## ordered CuIn₀.₅Ga₀.₅O₂ (No. 164)
r²SCAN + spin-orbit coupling results
remark: The undoped crystal's own electrons and holes change the coefficient by 10 μV/K or more up to 10¹⁸ per cm³ at 600 K and up to 10¹⁹ at 900 K, and the second set's often at heavier doping and lower temperature too. Those values, of which some even have their sign reversed, hang on the gap, and on giving electrons and holes the same relaxation time. r2SCAN usually makes a gap too narrow. HSE06 gives these bands a gap of 1.86 eV
undoped conductivity σ divided by scattering time τ at 600 K: 0.0076 ×10¹⁸ per Ω m s
undoped conductivity σ divided by scattering time τ at 900 K: 0.16 ×10¹⁸ per Ω m s

## 3R-MoSSe
r²SCAN + spin-orbit coupling results
remark: The undoped crystal's own electrons and holes change the coefficient by 10 μV/K or more up to 10¹⁸ per cm³ at 900 K, and the second set's often at heavier doping and lower temperature too. Those values hang on the gap, and on giving electrons and holes the same relaxation time. r2SCAN usually makes a gap too narrow. HSE06 gives these bands a gap of 1.33 eV
undoped conductivity σ divided by scattering time τ at 600 K: 0.0010 ×10¹⁸ per Ω m s
undoped conductivity σ divided by scattering time τ at 900 K: 0.040 ×10¹⁸ per Ω m s

## lithium silicide LiSi (No. 88)
HSE06 + spin-orbit coupling results
undoped conductivity σ divided by scattering time τ at 300 K: 0.019 ×10¹⁸ per Ω m s
undoped conductivity σ divided by scattering time τ at 600 K: 0.56 ×10¹⁸ per Ω m s
undoped conductivity σ divided by scattering time τ at 900 K: 2.5 ×10¹⁸ per Ω m s

## ordered SnSe₁.₅S₀.₅ (No. 2)
r²SCAN + spin-orbit coupling results
remark: The undoped crystal's own electrons and holes change the coefficient by 10 μV/K or more up to 10¹⁸ per cm³ at 600 K and up to 10¹⁹ at 900 K, and the second set's often at heavier doping and lower temperature too. Those values, of which some even have their sign reversed, hang on the gap, and on giving electrons and holes the same relaxation time. r2SCAN usually makes a gap too narrow. HSE06 gives these bands a gap of 1.06 eV
undoped conductivity σ divided by scattering time τ at 600 K: 0.017 ×10¹⁸ per Ω m s
undoped conductivity σ divided by scattering time τ at 900 K: 0.31 ×10¹⁸ per Ω m s

## lanthanum cobalt carbide LaCoC₂ (No. 9)
r²SCAN + spin-orbit coupling results
remark: The undoped crystal's own electrons and holes change the coefficient by 10 μV/K or more up to 10²⁰ per cm³ at 300 K, up to 10²¹ at 600 K and up to 10²¹ at 900 K, and the second set's often at heavier doping and lower temperature too. Those values, of which some even have their sign reversed, hang on the gap, and on giving electrons and holes the same relaxation time. r2SCAN usually makes a gap too narrow. HSE06 gives these bands a gap of 0.31 eV
undoped conductivity σ divided by scattering time τ at 300 K: 3.6 ×10¹⁸ per Ω m s
undoped conductivity σ divided by scattering time τ at 600 K: 10 ×10¹⁸ per Ω m s
undoped conductivity σ divided by scattering time τ at 900 K: 17 ×10¹⁸ per Ω m s

## AuRhS2 (R-3m)
r²SCAN + spin-orbit coupling results
remark: The undoped crystal's own electrons and holes change the coefficient by 10 μV/K or more up to 10¹⁸ per cm³ at 600 K and up to 10¹⁹ at 900 K, and the second set's often at heavier doping and lower temperature too. Those values, of which some even have their sign reversed, hang on the gap, and on giving electrons and holes the same relaxation time. r2SCAN usually makes a gap too narrow. HSE06 gives these bands a gap of 1.53 eV
ratio of a-axis electrical conductivity to relaxation time at 600 K without doping: 0.0039 ×10¹⁸ per Ω m s
ratio of a-axis electrical conductivity to relaxation time at 900 K without doping: 0.11 ×10¹⁸ per Ω m s
intrinsic σ/τ along c at 600 K: 0.0074 ×10¹⁸ per Ω m s
intrinsic σ/τ along c at 900 K: 0.21 ×10¹⁸ per Ω m s

## SrAgSeF (P4/nmm)
r²SCAN + spin-orbit coupling results
undoped conductivity σ divided by scattering time τ at 900 K: 0.00068 ×10¹⁸ per Ω m s

## Bi4SnS7 (P-3m1)
r²SCAN + spin-orbit coupling results
remark: The undoped crystal's own electrons and holes change the coefficient by 10 μV/K or more up to 10¹⁸ per cm³ at 300 K, up to 10²⁰ at 600 K and up to 10²⁰ at 900 K, and the second set's often at heavier doping and lower temperature too. Those values, of which some even have their sign reversed, hang on the gap, and on giving electrons and holes the same relaxation time. r2SCAN usually makes a gap too narrow. HSE06 gives these bands a gap of 0.50 eV
ratio of a-axis electrical conductivity to relaxation time at 300 K without doping: 0.037 ×10¹⁸ per Ω m s
ratio of a-axis electrical conductivity to relaxation time at 600 K without doping: 1.1 ×10¹⁸ per Ω m s
ratio of a-axis electrical conductivity to relaxation time at 900 K without doping: 3.4 ×10¹⁸ per Ω m s

## 4H-SnSe2 (P63mc)
HSE06 + spin-orbit coupling results
ratio of a-axis electrical conductivity to relaxation time at 600 K without doping: 0.00071 ×10¹⁸ per Ω m s
ratio of a-axis electrical conductivity to relaxation time at 900 K without doping: 0.037 ×10¹⁸ per Ω m s
intrinsic σ/τ along c at 600 K: 0.00057 ×10¹⁸ per Ω m s
intrinsic σ/τ along c at 900 K: 0.028 ×10¹⁸ per Ω m s

## O₄Se₃Sm₄ (No. 38)
r²SCAN + spin-orbit coupling results
ratio of a-axis electrical conductivity to relaxation time at 900 K without doping: 0.0018 ×10¹⁸ per Ω m s
σb/τ (undoped, 900 K): 0.00021 ×10¹⁸ per Ω m s
intrinsic σ/τ along c at 900 K: 2.8e-05 ×10¹⁸ per Ω m s

## FeAs2 (Pnnm)
r²SCAN + spin-orbit coupling results
remark: The undoped crystal's own electrons and holes change the coefficient by 10 μV/K or more up to 10¹⁹ per cm³ at 600 K and up to 10²⁰ at 900 K, and the second set's often at heavier doping and lower temperature too. Those values, of which some even have their sign reversed, hang on the gap, and on giving electrons and holes the same relaxation time. r2SCAN usually makes a gap too narrow. HSE06 gives these bands a gap of 1.29 eV
intrinsic σ/τ along c at 300 K: 0.00043 ×10¹⁸ per Ω m s
intrinsic σ/τ along c at 600 K: 0.16 ×10¹⁸ per Ω m s
intrinsic σ/τ along c at 900 K: 1.5 ×10¹⁸ per Ω m s

## AgF₁₀PXe₂ (No. 140)
r²SCAN + spin-orbit coupling results
undoped conductivity σ divided by scattering time τ at 900 K: 0.00044 ×10¹⁸ per Ω m s

## LaPdScTe3 (P21/m)
r²SCAN + spin-orbit coupling results
remark: The undoped crystal's own electrons and holes change the coefficient by 10 μV/K or more up to 10²⁰ per cm³ at 300 K, up to 10²⁰ at 600 K and up to 10²⁰ at 900 K, and the second set's often at heavier doping and lower temperature too. Those values, of which some even have their sign reversed, hang on the overlap, and on giving electrons and holes the same relaxation time. r2SCAN can close a real gap. HSE06 gives these bands no gap
undoped conductivity σ divided by scattering time τ at 300 K: 8.3 ×10¹⁸ per Ω m s
undoped conductivity σ divided by scattering time τ at 600 K: 9.9 ×10¹⁸ per Ω m s
undoped conductivity σ divided by scattering time τ at 900 K: 12 ×10¹⁸ per Ω m s

## sodium copper titanium sulfide NaCuTiS₃ (No. 62)
r²SCAN + spin-orbit coupling results
remark: The undoped crystal's own electrons and holes change the coefficient by 10 μV/K or more up to 10¹⁸ per cm³ at 300 K, up to 10²⁰ at 600 K and up to 10²⁰ at 900 K, and the second set's often at heavier doping and lower temperature too. Those values hang on the gap, and on giving electrons and holes the same relaxation time. r2SCAN usually makes a gap too narrow. HSE06 gives these bands a gap of 0.96 eV
intrinsic σ/τ along c at 300 K: 0.0095 ×10¹⁸ per Ω m s
intrinsic σ/τ along c at 600 K: 0.31 ×10¹⁸ per Ω m s
intrinsic σ/τ along c at 900 K: 1.0 ×10¹⁸ per Ω m s

## yttrium bismuth oxide YBiO₄ (No. 15)
r²SCAN + spin-orbit coupling results
remark: The undoped crystal's own electrons and holes change the coefficient by 10 μV/K or more up to 10¹⁸ per cm³ at 900 K, and the second set's often at heavier doping and lower temperature too. Those values hang on the gap, and on giving electrons and holes the same relaxation time. r2SCAN usually makes a gap too narrow. HSE06 gives these bands a gap of 2.27 eV
undoped conductivity σ divided by scattering time τ at 900 K: 0.0043 ×10¹⁸ per Ω m s

## AsBeGeP (No. 24)
r²SCAN + spin-orbit coupling results
remark: The undoped crystal's own electrons and holes change the coefficient by 10 μV/K or more up to 10¹⁸ per cm³ at 900 K, and the second set's often at heavier doping and lower temperature too. Those values hang on the gap, and on giving electrons and holes the same relaxation time. r2SCAN usually makes a gap too narrow. HSE06 gives these bands a gap of 1.32 eV
undoped conductivity σ divided by scattering time τ at 600 K: 0.00063 ×10¹⁸ per Ω m s
undoped conductivity σ divided by scattering time τ at 900 K: 0.026 ×10¹⁸ per Ω m s